Task: estimate the r²SCAN with HSE06 band edges result for Al_Si in wadeite (K2ZrSi3O9) (at the allowed chemical potentials that minimize its formation energy) (remark: further charges may be stable).
Answer: E_form at the VBM (q = 0) 1.80 eV and E_form at the VBM (q = -1) 3.69 eV

Task: estimate the r²SCAN shifted to the HSE06 gap result for Zr2WO4(PO4)2 (Pbcn).
Answer: n∞ 1.74, ε_inf 3.01, RI at 589 nm 1.76, Δn (long-wavelength limit) 0.005, double refraction for 589 nm light 0.006 and νd 37

Task: estimate the r²SCAN result for RbGd2CuS4 (Cmcm, orthorhombic).
Answer: mean Bader atomic volume of rubidium 25.6 Å³, mean Bader atomic volume of gadolinium 16.8 Å³, mean Bader atomic volume of copper 13.6 Å³ and mean Bader atomic volume of sulfur 29.7 Å³

Q: What does r²SCAN give for the (100) surface of ScNi2Al (Fm-3m) (ending in half a plane of Ni over ScAl)?
A: The mean of the two principal surface stresses (tension positive) is 1.4 N/m.

Q: What does r²SCAN give for LiInNb3Cl9 (P-1, triclinic)?
A: The magnitude of e²qQ/h at the In site is 55.1 MHz and the frequency of the uppermost In NQR line is 9.07 MHz.

Task: estimate the r²SCAN result for the Mössbauer signal from 119Sn nuclei in Sc5Ir6Sn (Immm, orthorhombic).
Answer: tin isomer shift referenced to SnO2 or CaSnO3 1.17 mm/s, quadrupole splitting ΔEQ of Sn -0.09 mm/s, electric field gradient (EFG) Vzz at tin nuclei 1.06 ×10²¹ V/m² and tin electric field gradient (EFG) asymmetry parameter 0.29

Q: What does r²SCAN give for YTi4N6 (Cmcm, orthorhombic)?
A: The calculated electronic band gap is 0.0 eV.

Q: What does r²SCAN+rVV10 give for HfTaTe4 (C2/m, monoclinic)?
A: The unscreened Drude ħω_p is 3.59 eV, the unscreened plasma energy (minimum over polarisation directions) is 1.36 eV, the position of the lowest plasmon resonance is 18.01 eV, the αs (opaque sample) is 57 %, the luminous transmittance T_lum for a 10 nm thin film is 55 % and the hyperbolic window width is 0.29 eV.

Task: estimate the r²SCAN+rVV10 result for C9H6N2O3 (P21/c, monoclinic).
Answer: mean atoms-in-molecules (AIM) charge on C 0.12 e, mean atoms-in-molecules (AIM) charge on H 0.11 e, mean atoms-in-molecules (AIM) charge on O -0.52 e and mean atoms-in-molecules (AIM) charge on N -0.11 e

Task: estimate the r²SCAN result for Ta4Nb3 (P6/mmm, hexagonal).
Answer: density ρ 12.89 g/cc, average nearest-neighbor distance 2.714 angstrom, cell parameter a 5.218 angstrom, c-axis lattice parameter 5.478 angstrom and Nb-site bond length averaged over the 4 nearest neighbours 2.609 angstrom

Task: estimate the PBEsol result for ZrTa2MoB4 (Pmm2).
Answer: DOS within ~0.2 eV of EF 0.211 states/eV per atom, arithmetic mean of the Voigt and Reuss shear moduli 203.7 GPa, Young's modulus (Voigt–Reuss–Hill average) 488.7 GPa, νH 0.200, polycrystalline P-wave velocity 7.070 km s⁻¹ and transverse acoustic velocity vT in polycrystalline form 4.331 km s⁻¹

Task: estimate the r²SCAN result for Hf3Co4P4 (Immm, orthorhombic).
Answer: net spin moment 0.0 μ_B/atom